Simulation summary

With MACE-MPA-0 (machine-learned potential), we obtain for BaFePtO6 (space group P-31c) a volume of the unit cell of 278.0 Å³ and a number of formula units Z of 2.
Calculations on NbRuGe (space group P-6m2) with HSE12s yield a unit cell volume of 45.10 Å³ and a number of formula units Z of 1.